DFT results

[GGA-PBEsol] Na3In (I4/mmm): conventional cell volume = 227.8 Å³, number of formula units Z = 2
[PET-OMAD-S+D3(BJ) (machine-learned potential)] ZnYNS (R-3m): unit-cell volume (hexagonal axes) = 387.7 Å³, number of atoms in the cell = 24
[r²SCAN] Hf2AlSiGe (Cm): conventional cell volume (10 atoms) = 171.1 Å³, volume per atom = 17.11 Å³
[GGA-PBEsol] Al4InSb5 (Imm2): cell volume V = 606.0 Å³, number of formula units Z = 2
[r²SCAN] SnRuCa2N (P4/mmm): unit-cell volume = 98.35 Å³, number of formula units Z = 1, volume per atom = 19.67 Å³
[GAM] Hf2Zr2CN3 (Cmmm): unit cell volume = 194.5 Å³, number of formula units Z = 2, volume per atom = 12.16 Å³
[rVV10] RhSbS3 (P2_1/m): cell volume V = 214.6 Å³, number of formula units Z = 2
[PBE+U] CsCuHfN2 (P-4m2): cell volume = 99.31 Å³, number of atoms in the cell = 5